First-principles data

r²SCAN predicts that triclinic Rb<sub>3</sub>NbF<sub>6</sub> (space group P-1) has an energy above hull of 47 meV/atom, a cohesive energy of 4.42 eV/atom and a density of 3.90 g/cm³.

r2SCAN+rVV10 predicts that triclinic C<sub>18</sub>H<sub>15</sub>ClN<sub>2</sub>O<sub>2</sub> (space group P-1) has an energy above hull of 215 meV/atom, a cohesive energy of 5.15 eV/atom and a density of 1.50 g/cm³.

r2SCAN+rVV10 gives TlAmBr3 (space group Cmcm) an energy above hull of 40 meV/atom, a cohesive energy of 3.50 eV/atom, a density of 6.76 g/cm³ and a formation energy with spin-orbit coupling of -1.531 eV/atom.

r²SCAN predicts that orthorhombic SrPbHf<sub>2</sub>O<sub>6</sub> (space group Imm2) has an energy above hull of 14 meV/atom, a cohesive energy of 6.64 eV/atom, a density of 8.99 g/cm³ and a formation energy with spin-orbit coupling of -3.166 eV/atom.